Simulation summary

LaTi4(PO4)6 (space group P1) by r2SCAN+U => volume of the unit cell (35 atoms) 452.6 Å³